RbAlSi3O8 (space group P-1) / DFT (r2SCAN) / electron effective mass m* along a direction tilted 17° from the reciprocal axis a*: 0.49 mₑ / conduction-band effective mass normal to that direction: 0.50 mₑ
Te₄O₉(0001) (R-3) on top of SrMg₂N₂(0001) (P-3m1) / r2SCAN+rVV10 with HSE06 band edges / valence-band edge of Te₄O₉ above that of SrMg₂N₂: -2.32 eV / conduction-band edge of Te₄O₉ above that of SrMg₂N₂: -1.65 eV
Ge₂SeS (space group Pmc2₁) / rev-vdW-DF2 / heat of formation: -0.29 eV/atom
Fe₂Rh₆B (space group Fm-3m) / DFT (r2SCAN) / lightness in the CIE L*a*b* color space: 88 / colour parameter a*: 0.00 / b*: 4 / C*ab: 4
SrAg₂F₈ (space group I422), free holes / r2SCAN with spin–orbit coupling / S (600 K, doping 1e+18 cm⁻³): 812 μV/K / S (600 K, doping 1e+19 cm⁻³): 614 μV/K / S (600 K, doping 1e+20 cm⁻³): 417 μV/K / S (600 K, doping 1e+21 cm⁻³): 230 μV/K
Sn₄SiGe₅ (space group R3m) / hybrid DFT (HSE06) / heat of formation: 0.10 eV/atom
LaAc2ThBi4 (space group P2/m) / r2SCAN+rVV10 / mean atomic volume: 37.4 Å³/atom
Na₂CoGeO₄ (space group Pmn2₁), at 300 kelvin / r2SCAN+U / lattice thermal conductivity (kL): 9.7 W/(m K) / phonon thermal conductivity of the isotopically pure crystal: 9.8 W/(m K) / lattice thermal conductivity κL for 100 nm grains: 6.4 W/(m K) / thermal diffusivity α (lattice only): 4.0 mm²/s / volumetric specific heat at constant volume: 2.44 MJ/(m³ K) / heat-capacity-weighted mean anharmonic linewidth relative to frequency (%): 1.7
ZnMnN (space group Cm) / DFT (r2SCAN) / ρλ along the worst axis: 41.5 ×10⁻¹⁶ Ω m²
BaTi4O9 (space group Pmmn), O vacancy, site 4e at 0.25 0.6 0.94 / r2SCAN with HSE06 band edges (remark: further charges may be stable) / zero-phonon transition energy for hole capture by the q = +1 defect: 3.64 eV / reorganization energy for hole capture by the q = +1 defect: 0.97 eV / average phonon energy for hole capture in charge state +1: 81 meV / S (Huang–Rhys, lower bound) for h⁺ capture at q = +1: 12.0 / crossing-point barrier for nonradiative multiphonon hole capture by the center in charge state +1: 1.86 eV / PL peak position for radiative hole capture by the +1 charge state: 2.68 eV
Y₄Ni₃MnO₁₂ (space group P-1) / r2SCAN+U / calculated VBM–CBM gap: 0.60 eV
melt-quenched amorphous O₀.₆₃₆₄La₀.₁₈₁₈Hf₀.₁₈₁₈, substitutional cerium impurity at the hafnium site / hybrid DFT (HSE06) (remark: this method missed its lab check; a learned potential made the glass) / site-to-site standard deviation of the vertical transition level (+1 → 0) relative to the valence band maximum: 0.19 eV / site-to-site standard deviation of the vertical transition level (0 → -1) relative to the valence band maximum: 0.45 eV / site-to-site standard deviation of the vertical transition level (-1 → 0) relative to the valence band maximum: 0.41 eV